Calculated properties

r2SCAN+rVV10 and r2SCAN predicts that Te2O3F2 (P-1, #2) has a dimensionless Fröhlich coupling strength for electrons of 2.82, an e⁻ polaron binding energy of 156 meV, a polaron-renormalized electron effective mass of 1.6 mₑ and an effective LO phonon energy ħω_LO of 53 meV.
DFT (r2SCAN) gives HfFeRhSn (F-43m, #216) an average Bader volume per Hf atom of 13.2 Å^3, an average Bader volume per Fe atom of 14.1 Å^3, an average Bader volume per Rh atom of 19.3 Å^3 and an average Bader volume per Sn atom of 18.1 Å^3.
DFT (r2SCAN) predicts that Y2Cu5Zn5 (Pmmm) has an absorption cross section per unit volume of a small sphere in water from 400 to 700 nm of 30 μm²/μm³ and an absorption cross section per unit volume of a small sphere in water from 700 to 1350 nm of 3.1 μm²/μm³.
r2SCAN+rVV10 gives C2/c GdNbO4(010) on C2/c Nb2O5(111) a work of separation of 1.03 J m-2, a shortest interfacial contact distance of 2.08 Å and an interfacial dipole energy of -0.110 eV.
DFT (PBEsol) predicts that MgZn2As2 (P-3m1) (on the lattice of MgZn2P2) (remark: doubtful: the gap is so narrow that the bands may be crossed or inverted) has a computed minimum direct band gap of 1.103 eV.
DFT (r2SCAN) gives the neutral point defect V_Ga in gadolinium gallium garnet (Gd3Ga5O12) (24d site (0.38, 0, 0.25), Ga-rich conditions) an unrelaxed defect formation energy of 9.97 eV and a net moment change of 1 μ_B.
DFT (r2SCAN) predicts that FeCo2CuN (P4/mmm, #123) has a stiffness coefficient c11 of 398 GPa, a stiffness coefficient c12 of 123 GPa, a stiffness coefficient c13 of 95.4 GPa, a stiffness coefficient c33 of 376 GPa, a stiffness coefficient c44 of 57.4 GPa and a stiffness coefficient c66 of 77.2 GPa.
AM05 gives Cs2LiRhF6 (Fm-3m) (on the lattice of Rb2LiRhF6) a computed bandgap energy of 1.80 eV.
hybrid DFT (HSE06) predicts that Ba2LaNbO6 (C2/m, #12) (+3% axial strain along [010] at fixed cross-section) (remark: doubtful: two programs disagree under PBEsol) has a total energy per atom referenced to zero strain of 8.012 meV atom⁻¹.
DFT (r2SCAN) gives MgAlSi (Pnma, #62) a bulk modulus of 74 GPa.
DFT (r2SCAN) predicts that a (211)-oriented Co2B surface (I4/mcm, #140) (terminated by B over Co) has a surface formation energy of 2.61 J m-2.
DFT (r2SCAN) predicts that NiPd3InBi (P3m1, #156) (with the lattice vectors of NiCu3InBi) has an average nearest-neighbor distance of 2.602 Å and a mean Pd-site bond distance (CN = 10) of 2.820 Å.